Calculated properties

hexagonal Ag2O was studied in DFT (PBEsol), where its cell volume V equals 41.57 Å³, its number of formula units Z equals 1 and its volume per atom equals 13.86 Å³. monoclinic CdHgZn2Se4 (Pm) was studied in Stillinger-Weber (force field), where its cell volume V (8 atoms) equals 201.4 Å³. Within DFT (PBEsol), orthorhombic FePdNi (Amm2) is found to have a cell volume V of 146.8 Å³, a number of formula units Z of 4 and a volume per atom of 12.24 Å³. hexagonal FeRu3 (P63/mmc) was studied in DFT (r2SCAN), where its cell volume V (Z = 2) equals 104.8 Å³. monoclinic Sc6IrGa3 (P21/m) was studied in DFT (r2SCAN), where its cell volume V (20 atoms) equals 385.2 Å³. Within r2SCAN+rVV10, TiAlAs2 (Pmn21) is found to have a cell volume V (Z = 20) of 1606 Å³. Within HISS, monoclinic AuBiTe (C2/c) is found to have a cell volume V of 709.1 Å³, a number of atoms in the cell of 24 and a volume per atom of 29.54 Å³. Ta2V3Mo (R-3m) was studied in SevenNet-0 (machine-learned potential), where its cell volume V (hexagonal axes, Z = 3) equals 281.5 Å³ and its volume per atom equals 15.64 Å³.